Q: What does B3PW91 give for LaLuO2Te (I4mm)?
A: The theoretical electronic band gap is 2.5 eV.

Q: What does DFT-r2SCAN give for cubic Cu-Zr-In compound Cu$_{2}$ZrIn (Fm$\bar{3}$m)?
A: The elastic stiffness constant C$_{11}$ is 176 GPa, the elastic stiffness constant C$_{12}$ is 107 GPa and the elastic stiffness constant C$_{44}$ is 78.2 GPa.

Task: estimate the DFT-r2SCAN result for orthorhombic barium dioxide (Pnma).
Answer: Fröhlich polaron constant α of conduction electrons 5.82 and average LO phonon energy 40 meV

Q: What does DFT-r2SCAN give for tetragonal Pu-Ga compound PuGa$_{6}$ (P4/nbm)?
A: The imaginary part of the interband dielectric function at 0.5 eV is 85, the imaginary part of the interband dielectric function at 0.75 eV is 51, the imaginary part of the interband dielectric function at 1 eV is 41, the imaginary part of the interband dielectric function at 1.25 eV is 34, the imaginary part of the interband dielectric function at 1.5 eV is 35 and the imaginary part of the interband dielectric function at 2 eV is 30.

Q: What does DFT-r2SCAN give for tetragonal V-Mo-Mn compound V$_{3}$MoMn$_{2}$ (P4/mmm)?
A: The principal EFG component V$_{zz}$ at the Mo site is 5.69 ×10²¹ V/m², the η$_{Q}$(Mo) is 0.00, the size of the Mo NMR quadrupolar coupling C$_{Q}$ is 3.02 MHz, the max. NQR freq. (Mo) is 0.907 MHz, the principal EFG component V$_{zz}$ at the Mn site is -1.64 ×10²¹ V/m² and the η$_{Q}$(Mn) is 0.00.

Q: What does DFT-r2SCAN give for rhombohedral scandium trialuminide (R$\bar{3}$m) (on the lattice of YAl3)?
A: The ρ$_{ab}$ (phonon-limited, 300 K) is 29.54 micro-ohm cm, the 300 K lattice-scattering resistivity along c is 25.02 micro-ohm cm, the λ$_{e}$-ph is 0.382 and the conduction-electron mean free path at 300 K is 7.286 nm.

Q: What does r²SCAN+rVV10 give for Bi$_{4}$Se$_{3}$ (0001) [R$\bar{3}$m] deposited on SmSF (001) [P4/nmm] (remark: this method failed a lab check: work of separation)?
A: The work per unit area to separate the interface into two free surfaces is 0.39 J/m².

Task: estimate the DFT-HSE06 result for triclinic strontium vanadium oxide SrV$_{4}$O$_{10}$ (P$\bar{1}$).
Answer: theoretical E$_{g}$^dir 2.53 eV

Q: What does r²SCAN + spin-orbit coupling give for tetragonal Ta-Ni-Ga compound TaNi$_{12}$Ga$_{3}$ (P4/mmm)?
A: The magnetization due to electron spin is 0.12 T.

Task: estimate the DFT-r2SCAN result for orthorhombic Ca-Y-Pt compound CaYPt$_{2}$ (Pmn2$_{1}$).
Answer: R at λ = 450 nm 47 %, R at λ = 550 nm 48 %, R at λ = 633 nm 52 % and R at λ = 650 nm 51 %

Q: What does DFT-r2SCAN give for orthorhombic Ti-Sn compound Ti$_{2}$Sn (Cmcm)?
A: The unscreened plasma frequency is 2.22 eV, the rms band velocity at the Fermi level is 2.26 ×10⁵ m/s, the electrical resistivity times electron MFP is 25.4 ×10⁻¹⁶ Ω m², the min. plasma freq. is 1.86 eV, the ħω_p (max) is 2.48 eV and the resistivity–mean free path product along the best axis is 20.1 ×10⁻¹⁶ Ω m².

Q: What does DFT-r2SCAN give for tetragonal palladium scandium oxide Pd$_{2}$ScO$_{4}$ (I4$_{1}$/a)?
A: The imaginary part of the interband dielectric function at 0.5 eV is 1.0, the imaginary part of the interband dielectric function at 0.75 eV is 1.8, the imaginary part of the interband dielectric function at 1 eV is 2.8, the imaginary part of the interband dielectric function at 1.25 eV is 3.6, the imaginary part of the interband dielectric function at 1.5 eV is 3.4 and the imaginary part of the interband dielectric function at 2 eV is 2.6.

Task: estimate the DFT-r2SCAN result for Ba6ThO8 (Fm-3m).
Answer: formation energy relative to the convex hull 32 meV atom⁻¹, E$_{coh}$ 5.75 eV atom⁻¹, ρ$_{calc}$ 5.93 g/cm³ and DFT+SOC formation energy -3.027 eV atom⁻¹

Q: What does DFT-r2SCAN give for orthorhombic Cu-Au-Al compound CuAu$_{5}$Al (Cmcm)?
A: The N(E$_{F}$) including spin-orbit coupling is 0.26 per eV per atom.

Task: estimate the DFT-r2SCAN result for trigonal Mg-Rh-Zn-Ga compound MgRh$_{2}$ZnGa$_{2}$ (P$\bar{3}$m1).
Answer: volume-normalised absorption cross-section of a small spherical particle in water over 400–700 nm 23 μm²/μm³ and volume-normalised absorption cross-section of a small spherical particle in water over 700–1350 nm 6.8 μm²/μm³

Q: What does r²SCAN+rVV10 give for orthorhombic CsLiBrCl (Cmcm)?
A: The heat of formation is -2.1 eV atom⁻¹.